First-principles data

compound; symmetry; theory; result
TlInS; P3m1; PBEsol; "unit cell volume 78.59 Å³; number of atoms in the cell 3"
double perovskite Cs₂BiCuCl₆; -; HSEsol; unit cell volume (40 atoms) 1123 Å³
WRh; Pmma; PBEsol; "unit cell volume 57.76 Å³; number of formula units Z 2"
BaCo2SbF8; P-1; r2SCAN+U; "unit cell volume 185.6 Å³; number of formula units Z 1"
Ga₃P₂As; I4̄m2; SevenNet-l3i5 (machine-learned potential); unit cell volume (12 atoms) 260.2 Å³
Ga₂₇As₂₅N₂; P1; HSE06; unit cell volume (54 atoms) 1178 Å³
Cd₃ZnS₃Te; Pm; Stillinger-Weber (force field); "unit cell volume 205.5 Å³; number of atoms in the cell 8"
wurtzite MgS; P6₃mc; PBEsol; "unit cell volume 90.04 Å³; number of formula units Z 2"
Pd₂AgAs; P4/mmm; r2SCAN; unit cell volume (Z = 1) 63.96 Å³
BeTl₂GeTe₄; Fmm2; PET-MAD-S 1.6 (machine-learned potential); "unit cell volume 2913 Å³; number of atoms in the cell 96"
CrFe2Co; I4/mmm; MACE-MPA-0 (machine-learned potential); "unit cell volume 88.92 Å³; number of formula units Z 2"
OsRu3As8; C2/m; PBEsol; unit cell volume (24 atoms) 398.7 Å³
MgSnP₂; I4̄2d; SevenNet-l3i5 (machine-learned potential); "unit cell volume 408.2 Å³; number of atoms in the cell 16"
Ti₂Ni₂SiGe; P2₁/m; PET-OMat-S (machine-learned potential); unit cell volume (12 atoms) 163.0 Å³
AgGaTe₂; P2₁/c; r2SCAN; "unit cell volume 481.0 Å³; number of atoms in the cell 16"
Si₃Ge₂Sn; I4̄m2; PET-MAD-S 1.6 (machine-learned potential); unit cell volume (12 atoms) 278.1 Å³